Within GGA-PBEsol, Hf6Nb2WIn3 (Cmmm) is found to have a unit cell volume (24 atoms) of 480.3 Å³. Within r²SCAN, zincblende SnGe is found to have a unit-cell volume (8 atoms) of 230.2 Å³. TlAlO2 (Pnma) was studied in r²SCAN, where its cell volume V (16 atoms) equals 244.8 Å³. Ca4Cu2Ag5 (P2/m) was studied in r²SCAN, where its volume of the conventional unit cell equals 248.8 Å³ and its number of atoms in the cell equals 11. Within MACE-MPA-0 (machine-learned potential), Cu2CdGeSTe3 (Cm) is found to have a unit-cell volume (16 atoms) of 436.4 Å³. VMn3Ge2C2 (P3m1) was studied in optPBE-vdW, where its cell volume equals 91.75 Å³, its number of formula units Z equals 1 and its volume per atom equals 11.47 Å³. CaAg3Ga (I4mm) was studied in HSE, where its volume of the conventional unit cell equals 215.9 Å³ and its number of formula units Z equals 2. C2H6Cl2SO (P21) was studied in r2SCAN+D3(BJ), where its unit cell volume equals 305.0 Å³ and its number of atoms in the cell equals 24. Within SCAN, half-Heusler titanium nickel stannide is found to have a unit cell volume (12 atoms) of 202.7 Å³. Within r2SCAN+rVV10, CsZnScS3 (Cmcm) is found to have a unit-cell volume of 589.9 Å³ and a number of formula units Z of 4. BaSrNb2O6 (P4/mmm) was studied in r²SCAN, where its cell volume V (10 atoms) equals 134.7 Å³. Na5BiO5 (C2/m) was studied in r²SCAN, where its unit cell volume (Z = 2) equals 301.7 Å³. Within GGA-PBE, Ni5Pt3GeSi7 (Pm) is found to have a unit cell volume (Z = 1) of 218.4 Å³. Within MACE-MPA-0 (machine-learned potential), In3AlSbP3 (Pmm2) is found to have a unit cell volume of 217.1 Å³ and a number of formula units Z of 1. CsCO3 (R-3c) was studied in r²SCAN, where its cell volume V (hexagonal axes, Z = 6) equals 711.4 Å³. CoAl2 (I4/mmm) was studied in GGA-PBEsol, where its unit cell volume (Z = 2) equals 75.34 Å³.